Calculations on RbKNa2Se2 (P4mm, #99) with r²SCAN+rVV10 yield a volume of the unit cell of 176.4 Å³ and a number of atoms in the cell of 6.
Calculations on Ag2CdPbS2Se2 (Fmm2, #42) with MACE-MPA-0 (machine-learned potential) yield a volume of the unit cell (Z = 4) of 888.0 Å³.
With GGA-PBE, we obtain for perovskite KMgF3 (Pm-3m) a volume of the unit cell of 66.65 Å³ and a number of formula units Z of 1.
Calculations on Mg2PbSiBi4 (I-4, #82) with GGA-PBEsol yield a volume of the unit cell of 571.9 Å³ and a number of atoms in the cell of 16.